Simulation summary

titanium disulfide (P-3m1) by LDA → unit cell volume 51.63 Å³, number of formula units Z 1